DFT results

BiF3 (space group Pm-3m) by DFT-PBEsol → cell volume V 92.12 Å³, number of formula units Z 1, volume per atom 23.03 Å³